Computed values

compound & symmetry & system & functional & remark & result \\
\hline
YAgSe₂ & P-42₁m, No. 113 & - & DFT (r2SCAN) & - & highest phonon frequency 227 cm-1; highest longitudinal phonon frequency at gamma 227 cm-1; mean phonon frequency 119 cm-1; Debye temperature of the mean phonon frequency 229 K; widest phonon gap 0 cm-1; zero point energy 22.2 meV/atom \\
TaAuAl & P4/nmm & (100) surface, 8.5 Å film & HSE12s & - & calculated band gap 0.0 eV \\
CsLiPbCl₆ & P312, No. 149 & - & r2SCAN+rVV10 shifted to the HSE06 gap & - & refractive index at long wavelengths 1.76; electronic permittivity 3.11; refractive index at 589 nm 1.84; birefringence at long wavelengths 0.029; birefringence at 589 nm 0.056; Abbe number 10 \\
Ba3Dy2P4S16 & Pbcn & on the r2SCAN structure & CAM-B3LYP & 4f levels left out & calculated band gap 6.3 eV \\
CoO2 & R-3m & sheet, 1 layer & rVV10 & - & cleavage energy 0.4 J/m² \\
Mo2GaN & P63/mmc & (10-11) surface & DFT (PBEsol) & - & surface energy 1.5 J/m² \\
Mn3AlB4 & Pmmm & - & DFT (r2SCAN) & - & rms displacement along one axis at 298 K (Mn) 0.058 Å; rms displacement along one axis at 298 K (Al) 0.067 Å; rms displacement along one axis at 298 K (B) 0.063 Å \\
film of potassium chloride (100) [Fm-3m] on silicon(100) [Fd-3m] & - & - & r2SCAN+rVV10 & this method missed its lab check & conduction offset (film less substrate) 1.85 eV \\